First-principles data

With r2SCAN meta-GGA, we obtain for PdF₃ (P321, trigonal) a unit-cell volume of 170.8 Å³ and a number of formula units Z of 3.
Calculations on AgInSe₂ (R3̄m, rhombohedral) with PET-OMat-S (machine-learned potential) yield a unit-cell volume (hexagonal axes) of 276.4 Å³, a number of atoms in the cell of 12 and a volume per atom of 23.03 Å³.
Calculations on cubic TiAl₃ with EAM (force field) yield a unit cell volume of 66.45 Å³, a number of formula units Z of 1 and a volume per atom of 16.61 Å³.
With r2SCAN meta-GGA, we obtain for Y2Pd9Sb3 (C2/c) a volume of the conventional unit cell of 1020 Å³ and a number of atoms in the cell of 56.
Calculations on Li₂Ti₃Pd₂AgInAl₂ (Imm2, orthorhombic) with B3LYP yield a conventional cell volume (22 atoms) of 362.3 Å³ and a volume per atom of 16.47 Å³.
Calculations on Ag₈Cd₁₆Al₇HfO₃₂ (I4̄2m, tetragonal) with r2SCAN meta-GGA yield a conventional cell volume (Z = 2) of 1865 Å³.
With revPBE+D3, we obtain for FeSi-type ReSi a volume of the conventional unit cell (Z = 4) of 105.9 Å³.
With PBE+U, we obtain for Sb₆CrP₂O₁₆ (C2, monoclinic) a unit cell volume of 708.0 Å³ and a number of formula units Z of 2.